We ran r²SCAN on PrCoC2 in #9 and found that its elastic constant (C11) is 278 GPa, its elastic constant (C12) is 100 GPa, its elastic constant (C13) is 96.5 GPa, its elastic constant (C22) is 273 GPa, its elastic constant (C23) is 96.1 GPa and its elastic constant (C33) is 357 GPa.